compound	space group	theory	unit cell volume (Z = 2) [Å³]	volume per atom [Å³]
Cl3In4N3	Cm, no. 8	PET-OMat-S (machine-learned potential)	440.5	22.02